DFT results

CsK3MgBr6 (No. 167) by r²SCAN+rVV10 -> ΔE_f -1.91 eV per atom
Y2FeRh2Ir2B4 (No. 69) by r²SCAN -> ΔE_f -0.71 eV per atom
Sc8C3ON3 (No. 166) by r²SCAN -> ΔE_f -1.55 eV per atom
FeCoSi2 (No. 123) by PBEsol -> ΔE_f -0.57 eV per atom
InPt2Te3 (P-3m1) by PET-MAD-S 1.6 (machine-learned potential) -> ΔE_f -0.26 eV per atom
Nb6Mo3Mn (No. 11) by r²SCAN -> ΔE_f -0.06 eV per atom
Sc2AlIn3Se6 (Cm) by HSE06 -> ΔE_f -1.11 eV per atom
LaMg4Pd2 (Cmmm) by r²SCAN -> ΔE_f -0.46 eV per atom